compound, symmetry, method, remark, net moment per formula unit [μB]
FeMnGe₂, #191, LDA, -, 2.61
TiCrCN, #123, PW91, not the ground state, 2.05
UNa₂F₆, #71, PBEsol, other calculations of this phase find no net moment, 2.00
YLu₂N₃, #164, r2SCAN, -, 0.00